Calculated properties

Task: estimate the PET-MAD-S 1.6 (machine-learned potential) result for HfPtGe2 [Pmn2_1].
Answer: conventional cell volume 144.1 Å³, number of atoms in the cell 8 and volume per atom 18.02 Å³

Q: What does DFT-r2SCAN give for Ca4As2BrI [R-3m]?
A: The unit cell volume (hexagonal axes) is 714.7 Å³ and the number of formula units Z is 3.

Task: estimate the DFT-r2SCAN result for berlinite (AlPO4) [P3121].
Answer: unit cell volume (18 atoms) 233.1 Å³

Task: estimate the DFT-r2SCAN result for In2Tl2Al3As7 [R3m].
Answer: unit cell volume (hexagonal axes, 42 atoms) 1115 Å³

Q: What does MACE-MPA-0+D3(BJ) (machine-learned potential) give for HfPt2S3Se3 [Cm]?
A: The unit cell volume is 375.8 Å³ and the number of formula units Z is 2.

Q: What does DFT-r2SCAN give for D024 HfPd3 [P63/mmc]?
A: The unit cell volume (16 atoms) is 252.4 Å³.

Q: What does PET-OMAD-S (machine-learned potential) give for K3RbAuBr2Cl [Pm]?
A: The volume of the conventional unit cell is 283.8 Å³ and the number of atoms in the cell is 8.

Q: What does DFT-PBEsol give for La3As2O [Immm]?
A: The volume of the unit cell (Z = 2) is 292.4 Å³ and the volume per atom is 24.36 Å³.